When V3Fe2 (P4/mmm) is calculated with PBEsol+DMFT, the electronic heat capacity coefficient is 29.445 mJ/(mol K²).
When Co4Fe(0001) surface (No. 164) (20.2 Å thick film) is calculated with PBEsol+DMFT, the electronic heat capacity coefficient is 65.05 mJ/(mol K²).